DFT results

Crystal; Symmetry; Theory; Optical reflectivity R at 450 nm [%]; Optical reflectivity R at 550 nm [%]; Optical reflectivity R at 633 nm [%]; Optical reflectivity R at 650 nm [%]
ScTaCo4; F-43m, no. 216; r2SCAN; 58; 61; 63; 63
Sr2Pd12P7; P-3, no. 147; r2SCAN; 42; 51; 56; 57
Sc8C3OS4; R-3m; r2SCAN; 33; 33; 28; 27
Pd5Cu6Zn; Immm, no. 71; r2SCAN; 56; 61; 65; 65
Sr2NiRhZn6; Fm-3m, no. 225; r2SCAN; 47; 36; 37; 38
LaGaN; R-3m; r2SCAN; 45; 40; 37; 36
RhZn15; P-6m2, no. 187; r2SCAN; 69; 65; 65; 66
ZrVMo; Imma, no. 74; r2SCAN; 61; 64; 64; 64
Hf2Rh; I4/mmm, no. 139; r2SCAN; 51; 58; 51; 50
CaW2B6; Immm; r2SCAN; 41; 45; 46; 47
YbPd; Pm-3m, no. 221; r2SCAN; 47; 65; 72; 72
TiGeSi; Fdd2; r2SCAN; 49; 50; 51; 51